{"compound": "BeHg3S2Se2", "space_group": "R3m, #160", "method": "r²SCAN", "volume of the conventional unit cell (hexagonal axes) [Å³]": 590.6, "number of formula units Z": 3, "volume per atom [Å³]": 24.61}
{"compound": "Ba2SnGeF12", "space_group": "C2/m, #12", "method": "BLYP", "volume of the conventional unit cell [Å³]": 510.7, "number of atoms in the cell": 32, "volume per atom [Å³]": 15.96}
{"compound": "inverse spinel NiFe2O4", "space_group": "Imma", "method": "LAK", "volume of the conventional unit cell [Å³]": 296.0, "number of atoms in the cell": 28}
{"compound": "HfTa2Ga4 intermetallic", "space_group": "I4/mmm, #139", "method": "r²SCAN", "volume of the conventional unit cell [Å³]": 234.5, "number of formula units Z": 2}